Simulation summary

WRhCo2 (P4/mmm) by DFT (PBE) (remark: another spin order may be lower) -> net moment per formula unit 0.68 μB
BaIn2Br4 (I-42d) by r2SCAN+rVV10 -> net moment 0.00 μB per formula unit